Simulation summary

DFT-r2SCAN gives CaY₄Si₃O₁₃ (space group P6₃, #173) a mean on site force constant (Ca) of 130 N/m, a mean on site force constant (Y) of 217 N/m, a mean on site force constant (Si) of 772 N/m and a mean on site force constant (O) of 276 N/m.